ErI3 (C2/m) / HSE06 (remark: 4f levels left out) / computed band gap 3.60 eV
Ca3Rh4Ge4 (Immm) / r2SCAN / computed band gap 0.00 eV